Simulation summary

DFT (LDA) run on Ga2Se2Te in I41md, +0.75% biaxial strain parallel to (001) finished: mean electron mass = 0.34 m_e
r2SCAN+rVV10 run on Rb2AgIrCl6 in Fm-3m finished: mean electron mass = 0.41 m_e
mBEEF run on Sr2Pb4TeSe5 in C2 (remark: doubtful) finished: mean electron mass = 0.22 m_e
r2SCAN+D3(BJ) run on C12H12N2Te2 in P-1, +2.4% strain along [001], no Poisson relaxation finished: mean electron mass = 1.22 m_e
DFT (PBEsol) run on RbTlTeSe4 in Cm finished: mean electron mass = 0.21 m_e
r2SCAN+rVV10 run on YbOCl in R-3m finished: mean electron mass = 43.00 m_e
DFT (r2SCAN) run on NaSrCrH6 in F-43m finished: mean electron mass = 1.80 m_e
r2SCAN+U run on Cs2V4O9 in I-42d finished: mean electron mass = 39.00 m_e
r2SCAN+D3(BJ) run on ScSb3S2Se2Te2 in Cm finished: mean electron mass = 0.38 m_e
DFT (PBEsol) run on CoFeO3 in R3c (remark: doubtful) finished: mean electron mass = 3.49 m_e
r2SCAN+U+rVV10 run on PbFeBr5 in C2/c finished: mean electron mass = 18.00 m_e
hybrid DFT (HSE06) run on Mg2SeS3 in Pm finished: mean electron mass = 0.31 m_e
r2SCAN+U run on Mg4Mo3O12 in Pnma finished: mean electron mass = 10.00 m_e
r2SCAN+rVV10 run on C11H6Li2N6O in Ima2 finished: mean electron mass = 5.50 m_e
TASK run on KSePTe in Cc (remark: doubtful) finished: mean electron mass = 1.25 m_e
DFT (PBEsol) run on Rb2SnCl2Br4 in C2/m finished: mean electron mass = 0.41 m_e
rMS-RPBEl run on BaSb3 in P21/c finished: mean electron mass = 0.35 m_e
DFT (r2SCAN) run on Ca3HfSnO7 in I4mm finished: mean electron mass = 0.43 m_e
DFT (r2SCAN) run on Bi2(SO4)3 in R-3c finished: mean electron mass = 0.75 m_e
r2SCAN+D3(BJ)-ATM run on SrLaAgSSe2 in Cmcm finished: mean electron mass = 0.80 m_e
r2SCAN+U run on TlSrUCl6 in P-31c finished: mean electron mass = 4.40 m_e
r2SCAN+rVV10 run on Na2CdUTe4 in P2/m finished: mean electron mass = 18.00 m_e
r2SCAN+U run on Ni2ZrSnO6 in R3 finished: mean electron mass = 0.58 m_e
r2SCAN+rVV10 run on Bi2AuF12 in P-1 finished: mean electron mass = 0.99 m_e
DFT (r2SCAN) run on AgIr2F11 in I4/mcm finished: mean electron mass = 7.80 m_e
MVS run on SbTaO4 in Cmc21 finished: mean electron mass = 1.38 m_e
r2SCAN+U+rVV10 run on PbV2Cl6 in P-31m finished: mean electron mass = 1.30 m_e
DFT (r2SCAN) run on TlAu2PO4 in I-42m finished: mean electron mass = 0.50 m_e
r2SCAN+rVV10 run on LaI3 in Cmcm finished: mean electron mass = 1.40 m_e
r2SCAN+rVV10 run on C12H8AgN3O3S in P-1 finished: mean electron mass = 8.40 m_e
DFT (r2SCAN) run on NaBe2(BO3)F2 in C2 finished: mean electron mass = 0.62 m_e
r2SCAN+U run on BaLuFe4O7 in P21 finished: mean electron mass = 19.00 m_e